- orthorhombic WMoZr₃ (space group Cmcm): PET-MAD-S 1.6 (machine-learned potential) volume of the conventional unit cell (20 atoms) 398.3 Å³, volume per atom 19.91 Å³
- In5P2As3 (space group Cm): r2SCAN+D3(BJ)-ATM volume of the conventional unit cell 541.0 Å³, number of atoms in the cell 20, volume per atom 27.05 Å³
- TiS2 (space group P42/mnm): PET-MAD-S 1.6 (machine-learned potential) volume of the conventional unit cell (6 atoms) 116.7 Å³
- hexagonal Ga₃MnZr₃Ge₂ (space group P-62m): r2SCAN meta-GGA volume of the conventional unit cell (9 atoms) 154.2 Å³
- tetragonal Nb₅Ta₂Hf (space group P4/mmm): r2SCAN meta-GGA volume of the conventional unit cell 148.3 Å³, number of atoms in the cell 8, volume per atom 18.54 Å³
- monoclinic GaCdAgTe₂Se (space group Cc): r2SCAN meta-GGA volume of the conventional unit cell (24 atoms) 723.2 Å³, volume per atom 30.13 Å³
- monoclinic Ru₂SnSe₄ (space group P2₁): r2SCAN+rVV10 volume of the conventional unit cell 1345 Å³, number of atoms in the cell 70
- orthorhombic ordered Si₀.₅Ge₀.₅ (space group Pmma): GFN1-xTB (tight binding) volume of the conventional unit cell 92.39 Å³, number of atoms in the cell 4
- tetragonal Al₂BeMgBaN₄ (space group P4₂/m): r2SCAN meta-GGA volume of the conventional unit cell (Z = 4) 423.0 Å³, volume per atom 11.75 Å³
- hexagonal Cu₂Cd₃Zr₃ (space group P-62m): HSEsol volume of the conventional unit cell (Z = 1) 149.2 Å³
- rhombohedral molybdenum diboride: DFT (PBE) volume of the conventional unit cell (hexagonal axes) 165.2 Å³, number of atoms in the cell 18, volume per atom 9.180 Å³
- rock-salt caesium hydride: PBE+D3(BJ) volume of the conventional unit cell (Z = 4) 257.8 Å³, volume per atom 32.22 Å³
- Hf3Ni3Sb4 (space group I-43d): DFT (PBE) volume of the conventional unit cell 749.2 Å³, number of formula units Z 4
- orthorhombic NiCoFe (space group Imm2): MEAM (force field) volume of the conventional unit cell 68.19 Å³, number of atoms in the cell 6, volume per atom 11.37 Å³
- ZnIn3PTe4 (space group P1): HSE06 hybrid DFT volume of the conventional unit cell 290.0 Å³, number of formula units Z 1, volume per atom 32.23 Å³
- cubic SnV₃N (space group Pm-3m): DFT (PBEsol) volume of the conventional unit cell (5 atoms) 63.21 Å³, volume per atom 12.64 Å³
- β-wolfram: DFT (PBEsol) volume of the conventional unit cell 127.7 Å³, number of atoms in the cell 8
- MgRhSn (space group F-43m): r2SCAN meta-GGA volume of the conventional unit cell 240.5 Å³, number of formula units Z 4, volume per atom 20.04 Å³
- monoclinic Rb₂Se₅ (space group C2/m): PET-OMat-S+D3(BJ) (machine-learned potential) volume of the conventional unit cell 418.0 Å³, number of formula units Z 2
- tetragonal VCdBaO₄ (space group I4mm): DFT-LDA volume of the conventional unit cell (14 atoms) 179.7 Å³, volume per atom 12.84 Å³
- tetragonal Ir₅Mg₃B₂ (space group P4/mbm): r2SCAN meta-GGA volume of the conventional unit cell 263.8 Å³, number of atoms in the cell 20
- ZnAl2Te4 (space group P21/m): r2SCAN+rVV10 volume of the conventional unit cell 434.7 Å³, number of formula units Z 2
- tetragonal NiPt₂Mo (space group P4/mmm): r2SCAN meta-GGA volume of the conventional unit cell 56.20 Å³, number of formula units Z 1, volume per atom 14.05 Å³
- rhombohedral Zn₄HgSSe₄ (space group R3m): HSE06 hybrid DFT volume of the conventional unit cell (hexagonal axes) 709.9 Å³, number of formula units Z 3, volume per atom 23.66 Å³
- orthorhombic SrB₂S₄ (space group Cccm): PET-OMAD-S+D3(BJ) (machine-learned potential) volume of the conventional unit cell 507.3 Å³, number of formula units Z 4, volume per atom 18.12 Å³
- tetragonal CuSnO₂ (space group P4mm): PBE+D3(BJ) (remark: doubtful) volume of the conventional unit cell 62.16 Å³, number of formula units Z 1
- orthorhombic Zn₆Mg₂SeS₃Te₄ (space group Fmm2): HSE06 hybrid DFT volume of the conventional unit cell 1630 Å³, number of formula units Z 4
- ilmenite zinc tin trioxide: PET-MAD-S 1.6 (machine-learned potential) volume of the conventional unit cell (hexagonal axes, Z = 6) 341.9 Å³
- hexagonal RaMnCO₃F₂ (space group P6₃/m): r2SCAN meta-GGA volume of the conventional unit cell (16 atoms) 216.6 Å³, volume per atom 13.54 Å³
- cubic AgPtScMg (space group F-43m): DFT-LDA volume of the conventional unit cell 266.5 Å³, number of formula units Z 4
- tetragonal tantalum(V) oxide (space group I-4m2): r2SCAN meta-GGA volume of the conventional unit cell (28 atoms) 388.9 Å³, volume per atom 13.89 Å³
- tetragonal Nb₂Zr (space group I4/mmm): r2SCAN meta-GGA volume of the conventional unit cell 118.4 Å³, number of formula units Z 2